Calculated properties

We ran r²SCAN on Th₂ZrN₄ (thorium zirconium nitride) [Pbam] and found that its unit cell volume is 213.2 Å³ and its number of atoms in the cell is 14.
When Zn₂CdTe₃ (zinc cadmium telluride) [Cmc2₁] is calculated with HSE, the unit cell volume (24 atoms) is 743.6 Å³.
When In₂SeS [P3m1] is calculated with LDA, the unit cell volume is 211.0 Å³ and the number of atoms in the cell is 8.
When Ca₄Ag₅Sn₃ intermetallic [Cm] is calculated with r²SCAN, the unit cell volume (24 atoms) is 584.2 Å³.
We ran r2SCAN+rVV10 on TiIrGe [P-6m2] and found that its unit cell volume (Z = 1) is 44.52 Å³ and its volume per atom is 14.84 Å³.
We ran r2SCAN+rVV10 on Ca₃SnSe₄ (calcium tin selenide) [P4/mmm] and found that its unit cell volume (Z = 1) is 209.6 Å³ and its volume per atom is 26.20 Å³.
We ran GGA-PBE on BiGeF₅ [P2₁] and found that its unit cell volume is 272.9 Å³, its number of formula units Z is 2 and its volume per atom is 19.49 Å³.
When CaC2-type BaO₂ is calculated with AM05, the unit cell volume (Z = 2) is 97.46 Å³.
When Li₃AgCl₄ (lithium silver chloride) [R3m] is calculated with r²SCAN, the unit cell volume (hexagonal axes, Z = 3) is 665.3 Å³.
We ran r2SCAN+rVV10 on KCrVO₆ (potassium chromium vanadium oxide) [P2₁] and found that its unit cell volume (Z = 2) is 244.3 Å³.
We ran PET-OMat-S (machine-learned potential) on K2AuAgTe2 [C2/m] and found that its unit cell volume is 476.6 Å³, its number of atoms in the cell is 12 and its volume per atom is 39.72 Å³.
We ran WC on B₄NP₂As [P3m1] and found that its unit cell volume (Z = 1) is 87.07 Å³.
When IrPt₂Zn₃ intermetallic [Cmmm] is calculated with r²SCAN, the unit cell volume is 332.9 Å³ and the number of atoms in the cell is 24.
When HgO (mercury oxide) [P3₂21] is calculated with r2SCAN+D3(BJ), the unit cell volume is 97.33 Å³ and the number of formula units Z is 3.
When MnS [I-4m2] is calculated with GGA-PBEsol, the unit cell volume is 77.14 Å³ and the number of atoms in the cell is 4.
We ran PBE+U on CaTmMn₂O₆ (calcium thulium manganese oxide) [Pmc2₁] and found that its unit cell volume (Z = 2) is 221.8 Å³.
When Cr₄Al₃ZnMg₄S₁₆ [P2/m] is calculated with HSE, the unit cell volume (28 atoms) is 528.9 Å³.
When Ta₃Co₂Au₂ intermetallic [I4/mmm] is calculated with r²SCAN, the unit cell volume is 220.6 Å³, the number of formula units Z is 2 and the volume per atom is 15.76 Å³.
When Cu₃Si (copper silicide) [Pm3̄n] is calculated with r²SCAN, the unit cell volume is 94.32 Å³, the number of atoms in the cell is 8 and the volume per atom is 11.79 Å³.
When MgZnGa [I4mm] is calculated with GGA-PBEsol, the unit cell volume is 105.5 Å³ and the number of formula units Z is 2.
We ran r²SCAN on PtCu5 [C2/m] and found that its unit cell volume is 147.1 Å³, its number of atoms in the cell is 12 and its volume per atom is 12.25 Å³.
We ran r²SCAN on Sc₂PSe [C2/m] and found that its unit cell volume (Z = 2) is 155.7 Å³.
We ran GGA-PBEsol on wurtzite MgS and found that its unit cell volume (Z = 2) is 90.20 Å³.
We ran r²SCAN on Au₃Sn₂Bi intermetallic [P2₁/m] and found that its unit cell volume is 286.6 Å³ and its number of atoms in the cell is 12.